DFT results

compound; symmetry; case; theory; result
Y6PtSb2; P-62m; -; r2SCAN+rVV10; "mean Bader basin volume V_Bader of Y 19.8 Å3; mean Bader basin volume V_Bader of Pt 41.5 Å3; mean Bader basin volume V_Bader of Sb 42.7 Å3"
CaIn2As; Amm2; -; r2SCAN+rVV10; "reflectivity at 450 nm 57 %; reflectivity at 550 nm 51 %; reflectivity at 633 nm 48 %; reflectivity at 650 nm 49 %"
Sr2YPd4Sb3; P-4m2; -; DFT-r2SCAN; product of resistivity and electron mean free path along the least favourable axis 31.1 ×10⁻¹⁶ Ω m²
MgNi2O3; P-3m1, no. 164; temp. 300 K; r2SCAN+U; "upper cut-off frequency enclosing 50% of the integrated spectral thermal conductivity κ(ω) for 100 nm grains 162 cm-1; upper cut-off frequency enclosing 90% of the integrated spectral thermal conductivity κ(ω) for 100 nm grains 365 cm-1"
PdZn5; P-62m, no. 189; -; DFT-r2SCAN; volume per atom 14 Å³ per atom
KEuBr3; Cmcm, no. 63; -; r2SCAN+rVV10; band center ε_4p − E_VBM of occupied Br states -4.59 eV
Sb2O2S; P21/m; -; r2SCAN+rVV10 shifted to the HSE06 gap; "refractive index extrapolated to infinite wavelength 2.38; high-frequency dielectric constant 5.65; index of refraction at 589 nm 2.53; long-wavelength birefringence 0.406; refractive-index anisotropy at 589 nm 0.483; Abbe no. 12"
TbAuAl; Pnma, no. 62; -; DFT-r2SCAN; product of resistivity and electron mean free path along the least favourable axis 31.5 ×10⁻¹⁶ Ω m²